Simulation summary

- Ca2MnSb2 (Cmc21): r2SCAN+rVV10 shifted to the HSE06 gap zero-frequency electronic refractive index 3.16, clamped-ion dielectric permittivity ε(∞) 9.96, refractive index at a wavelength of 589 nm 4.28, long-wavelength birefringence 0.075, birefringence Δn at 589 nm 0.214, E<sub>onset</sub> (direct absorption, α = 1/μm) 1.67 eV